DFT results

Crystal, Symmetry, System, Method, Result, experiment
MgYCu2, P63/mmc, -, DFT (PBEsol), lowest optical phonon at the zone centre (negative if imaginary) 80.37 cm⁻¹; mean linear thermal expansion coefficient at 300 K 15.23 10⁻⁶/K; mean Grüneisen parameter at 300 K 1.602; heat capacity at constant pressure at 300 K 99.04 J/(mol K); entropy at 298.15 K 145.84 J/(mol K), -
monoclinic wolframite scandium niobate (ScNbO4), -, -, DFT (r2SCAN), lowest optical phonon at the zone centre (negative if imaginary) 140.3 cm⁻¹; mean linear thermal expansion coefficient at 300 K 3.918 10⁻⁶/K; mean Grüneisen parameter at 300 K 0.784; heat capacity at constant pressure at 300 K 112.26 J/(mol K); entropy at 298.15 K 101.34 J/(mol K), -
CuBaAs, #194, -, DFT (PBEsol), lowest optical phonon at the zone centre (negative if imaginary) 70.99 cm⁻¹; mean linear thermal expansion coefficient at 300 K 13.98 10⁻⁶/K; mean Grüneisen parameter at 300 K 1.488; heat capacity at constant pressure at 300 K 74.28 J/(mol K); entropy at 298.15 K 123.54 J/(mol K), -
B8 barium oxide (BaO), -, -, DFT (PBEsol), lowest optical phonon at the zone centre (negative if imaginary) 81.80 cm⁻¹; thermal expansion coefficient across the c axis at 300 K 16.18 10⁻⁶/K; thermal expansion coefficient along the c axis at 300 K 14.60 10⁻⁶/K; mean Grüneisen parameter at 300 K 1.843; heat capacity at constant pressure at 300 K 47.64 J/(mol K); entropy at 298.15 K 67.88 J/(mol K), "BaO (B1, Fm-3m): linear thermal expansion coefficient = 17.8 10⁻⁶/K (293 to 1148 K); BaO (Fm-3m): heat capacity = 47.4 J/(mol K) (298.15 K), standard entropy = 72.07 J/(mol K) (298 K); BaO (cubic, Fm-3m): linear thermal expansion coefficient = 17.8 10⁻⁶/K; BaO (rock salt, Fm-3m): Grüneisen parameter = 1.555 (280 K)"
half-Heusler BiIrHf, -, -, PET-OMAD-S (machine-learned potential), lowest optical phonon at the zone centre (negative if imaginary) 136.0 cm⁻¹; mean linear thermal expansion coefficient at 300 K 8.059 10⁻⁶/K; mean Grüneisen parameter at 300 K 1.785; heat capacity at constant pressure at 300 K 73.53 J/(mol K); entropy at 298.15 K 121.26 J/(mol K), -
SnSi9, Imm2, -, DFT (PBEsol), lowest optical phonon at the zone centre (negative if imaginary) 69.79 cm⁻¹; mean linear thermal expansion coefficient at 300 K 2.084 10⁻⁶/K; mean Grüneisen parameter at 300 K 0.336; heat capacity at constant pressure at 300 K 205.1 J/(mol K); entropy at 298.15 K 223.7 J/(mol K), -
t-zirconia (ZrO2), -, 15 GPa, DFT (PBEsol), lowest optical phonon at the zone centre (negative if imaginary) 159.1 cm⁻¹; mean linear thermal expansion coefficient at 300 K 6.527 10⁻⁶/K; thermal expansion coefficient across the c axis at 300 K 6.198 10⁻⁶/K; thermal expansion coefficient along the c axis at 300 K 7.183 10⁻⁶/K; mean Grüneisen parameter at 300 K 1.779; heat capacity at constant pressure at 300 K 54.96 J/(mol K), "ZrO2 (tetragonal, P42/nmc) at ambient pressure: linear thermal expansion coefficient = 10.5 10⁻⁶/K (273 to 1273 K), linear thermal expansion coefficient = 10.5 10⁻⁶/K (ceramic, 303 to 873 K, Y2O3-stabilised (Y-TZP)), linear thermal expansion coefficient = 11.4 10⁻⁶/K (along c, yttria-stabilised), heat capacity = 51.6 J/(mol K) (ceramic, 298 K)"
W2Cu, Fmmm, -, DFT (PBEsol), lowest optical phonon at the zone centre (negative if imaginary) 76.89 cm⁻¹; mean linear thermal expansion coefficient at 300 K 7.349 10⁻⁶/K; mean Grüneisen parameter at 300 K 2.033; heat capacity at constant pressure at 300 K 73.65 J/(mol K); entropy at 298.15 K 105.72 J/(mol K), -
Al₂CoFe, #225, -, DFT (PBEsol), lowest optical phonon at the zone centre (negative if imaginary) 242.2 cm⁻¹; mean linear thermal expansion coefficient at 300 K 8.764 10⁻⁶/K; mean Grüneisen parameter at 300 K 1.599; heat capacity at constant pressure at 300 K 88.56 J/(mol K); entropy at 298.15 K 85.56 J/(mol K), -
ScSe (scandium monoselenide), #187, -, DFT (r2SCAN), lowest optical phonon at the zone centre (negative if imaginary) 222.7 cm⁻¹; mean linear thermal expansion coefficient at 300 K 12.95 10⁻⁶/K; thermal expansion coefficient across the c axis at 300 K 13.90 10⁻⁶/K; thermal expansion coefficient along the c axis at 300 K 11.06 10⁻⁶/K; mean Grüneisen parameter at 300 K 1.704; heat capacity at constant pressure at 300 K 49.72 J/(mol K), -
fluorite cadmium fluoride (CdF2), -, -, PET-OMAD-S (machine-learned potential), lowest optical phonon at the zone centre (negative if imaginary) 217.8 cm⁻¹; mean linear thermal expansion coefficient at 300 K 18.91 10⁻⁶/K; mean Grüneisen parameter at 300 K 2.107; heat capacity at constant pressure at 300 K 69.96 J/(mol K); entropy at 298.15 K 85.62 J/(mol K), "linear thermal expansion coefficient = 19 10⁻⁶/K (fluorite), Grüneisen parameter = 2.446 (fluorite, 295 K), heat capacity = 66.9 J/(mol K) (298.15 K), standard entropy = 77.4 J/(mol K) (single crystal, 298 K)"
CoVGe, #216, -, DFT (r2SCAN), lowest optical phonon at the zone centre (negative if imaginary) 257.2 cm⁻¹; mean linear thermal expansion coefficient at 300 K 6.953 10⁻⁶/K; mean Grüneisen parameter at 300 K 1.514; heat capacity at constant pressure at 300 K 67.11 J/(mol K); entropy at 298.15 K 71.73 J/(mol K), -
Ru₂TaMg, #225, -, DFT (PBEsol), lowest optical phonon at the zone centre (negative if imaginary) 151.7 cm⁻¹; mean linear thermal expansion coefficient at 300 K 7.064 10⁻⁶/K; mean Grüneisen parameter at 300 K 1.763; heat capacity at constant pressure at 300 K 94.52 J/(mol K); entropy at 298.15 K 119.28 J/(mol K), -
BaBeSi, Pnma, -, DFT (r2SCAN), lowest optical phonon at the zone centre (negative if imaginary) 47.44 cm⁻¹; mean linear thermal expansion coefficient at 300 K 11.90 10⁻⁶/K; mean Grüneisen parameter at 300 K 1.022; heat capacity at constant pressure at 300 K 66.03 J/(mol K); entropy at 298.15 K 94.35 J/(mol K), -
Ca2Rh, Fm-3m, -, DFT (r2SCAN), lowest optical phonon at the zone centre (negative if imaginary) 133.9 cm⁻¹; mean linear thermal expansion coefficient at 300 K 15.98 10⁻⁶/K; mean Grüneisen parameter at 300 K 1.372; heat capacity at constant pressure at 300 K 75.18 J/(mol K); entropy at 298.15 K 122.58 J/(mol K), -
AlGa₂ScN₄, #10, -, DFT (PBEsol), lowest optical phonon at the zone centre (negative if imaginary) 134.3 cm⁻¹; mean electronic relative permittivity 7.908; mean linear thermal expansion coefficient at 300 K 10.21 10⁻⁶/K; mean Grüneisen parameter at 300 K 2.148; heat capacity at constant pressure at 300 K 155.28 J/(mol K); entropy at 298.15 K 136.56 J/(mol K), -
Sr2ZrAlO6, Fm-3m, -, DFT (r2SCAN), lowest optical phonon at the zone centre (negative if imaginary) 73.13 cm⁻¹; mean linear thermal expansion coefficient at 300 K 7.852 10⁻⁶/K; mean Grüneisen parameter at 300 K 1.449; heat capacity at constant pressure at 300 K 205.5 J/(mol K); entropy at 298.15 K 221.7 J/(mol K), -
Hf₄BN₃, #221, -, DFT (r2SCAN), lowest optical phonon at the zone centre (negative if imaginary) 148.9 cm⁻¹; mean linear thermal expansion coefficient at 300 K 6.351 10⁻⁶/K; mean Grüneisen parameter at 300 K 1.816; heat capacity at constant pressure at 300 K 158.56 J/(mol K); entropy at 298.15 K 170.72 J/(mol K), -
YSc₂N₃, #11, -, DFT (PBEsol), lowest optical phonon at the zone centre (negative if imaginary) 145.1 cm⁻¹; mean linear thermal expansion coefficient at 300 K 8.493 10⁻⁶/K; mean Grüneisen parameter at 300 K 1.841; heat capacity at constant pressure at 300 K 119.88 J/(mol K); entropy at 298.15 K 105.78 J/(mol K), -
CaMg2SbAs, P3m1, -, DFT (r2SCAN), lowest optical phonon at the zone centre (negative if imaginary) 95.87 cm⁻¹; mean linear thermal expansion coefficient at 300 K 13.65 10⁻⁶/K; thermal expansion coefficient across the c axis at 300 K 12.25 10⁻⁶/K; thermal expansion coefficient along the c axis at 300 K 16.46 10⁻⁶/K; mean Grüneisen parameter at 300 K 1.320; heat capacity at constant pressure at 300 K 118.85 J/(mol K), -
SnSi3O8, C2/m, -, DFT (r2SCAN), lowest optical phonon at the zone centre (negative if imaginary) 183.8 cm⁻¹; mean linear thermal expansion coefficient at 300 K 4.414 10⁻⁶/K; mean Grüneisen parameter at 300 K 1.270; heat capacity at constant pressure at 300 K 183.6 J/(mol K); entropy at 298.15 K 126.4 J/(mol K), -
pyrite-type silicon diarsenide (SiAs2), -, -, DFT (r2SCAN), lowest optical phonon at the zone centre (negative if imaginary) 112.8 cm⁻¹; mean linear thermal expansion coefficient at 300 K 10.96 10⁻⁶/K; mean Grüneisen parameter at 300 K 1.438; heat capacity at constant pressure at 300 K 69.66 J/(mol K); entropy at 298.15 K 84.54 J/(mol K), -
double perovskite barium magnesium tungstate (Ba2MgWO6), #225, -, PET-OMAD-S (machine-learned potential), lowest optical phonon at the zone centre (negative if imaginary) 115.9 cm⁻¹; mean linear thermal expansion coefficient at 300 K 10.99 10⁻⁶/K; mean Grüneisen parameter at 300 K 1.693; heat capacity at constant pressure at 300 K 204.5 J/(mol K); entropy at 298.15 K 226.8 J/(mol K), "linear thermal expansion coefficient = 12 10⁻⁶/K (cubic perovskite, 298 to 1473 K)"
Mg₂CaPAs, #156, -, DFT (r2SCAN), lowest optical phonon at the zone centre (negative if imaginary) 138.2 cm⁻¹; mean linear thermal expansion coefficient at 300 K 12.31 10⁻⁶/K; thermal expansion coefficient across the c axis at 300 K 10.53 10⁻⁶/K; thermal expansion coefficient along the c axis at 300 K 15.88 10⁻⁶/K; mean Grüneisen parameter at 300 K 1.278; heat capacity at constant pressure at 300 K 115.05 J/(mol K), -
AlWTaTi, #216, -, DFT (r2SCAN), lowest optical phonon at the zone centre (negative if imaginary) 154.3 cm⁻¹; mean linear thermal expansion coefficient at 300 K 6.216 10⁻⁶/K; mean Grüneisen parameter at 300 K 1.510; heat capacity at constant pressure at 300 K 93.40 J/(mol K); entropy at 298.15 K 119.84 J/(mol K), -
MoV2, Fd-3m, -, DFT (r2SCAN), lowest optical phonon at the zone centre (negative if imaginary) 186.1 cm⁻¹; mean linear thermal expansion coefficient at 300 K 5.591 10⁻⁶/K; mean Grüneisen parameter at 300 K 1.411; heat capacity at constant pressure at 300 K 69.69 J/(mol K); entropy at 298.15 K 81.69 J/(mol K), -
In₃NPAs, #44, -, PET-OMAD-S (machine-learned potential), lowest optical phonon at the zone centre (negative if imaginary) 47.22 cm⁻¹; mean linear thermal expansion coefficient at 300 K 4.668 10⁻⁶/K; mean Grüneisen parameter at 300 K 0.639; heat capacity at constant pressure at 300 K 134.94 J/(mol K); entropy at 298.15 K 195.18 J/(mol K), -
TiZr₂HfO₈, #65, -, DFT (r2SCAN), lowest optical phonon at the zone centre (negative if imaginary) 84.98 cm⁻¹; mean linear thermal expansion coefficient at 300 K 4.498 10⁻⁶/K; mean Grüneisen parameter at 300 K 1.132; heat capacity at constant pressure at 300 K 230.5 J/(mol K); entropy at 298.15 K 222.0 J/(mol K), -
pyrite-type MgSe₂, -, -, PET-OMAD-S (machine-learned potential), lowest optical phonon at the zone centre (negative if imaginary) 66.91 cm⁻¹; mean linear thermal expansion coefficient at 300 K 13.54 10⁻⁶/K; mean Grüneisen parameter at 300 K 1.180; heat capacity at constant pressure at 300 K 71.25 J/(mol K); entropy at 298.15 K 103.53 J/(mol K), -
AgScSe₂, #164, -, DFT (r2SCAN), lowest optical phonon at the zone centre (negative if imaginary) 50.04 cm⁻¹; mean linear thermal expansion coefficient at 300 K 19.81 10⁻⁶/K; thermal expansion coefficient across the c axis at 300 K 15.39 10⁻⁶/K; thermal expansion coefficient along the c axis at 300 K 28.65 10⁻⁶/K; mean Grüneisen parameter at 300 K 2.246; heat capacity at constant pressure at 300 K 99.68 J/(mol K), -
CdCu₂SiS₄, #121, -, DFT (r2SCAN), lowest optical phonon at the zone centre (negative if imaginary) 60.85 cm⁻¹; mean linear thermal expansion coefficient at 300 K 8.694 10⁻⁶/K; mean Grüneisen parameter at 300 K 1.093; heat capacity at constant pressure at 300 K 177.92 J/(mol K); entropy at 298.15 K 241.68 J/(mol K), -
RuScK₂O₆, #225, -, DFT (r2SCAN), lowest optical phonon at the zone centre (negative if imaginary) 150.8 cm⁻¹; mean linear thermal expansion coefficient at 300 K 8.191 10⁻⁶/K; mean Grüneisen parameter at 300 K 1.349; heat capacity at constant pressure at 300 K 202.8 J/(mol K); entropy at 298.15 K 199.3 J/(mol K), -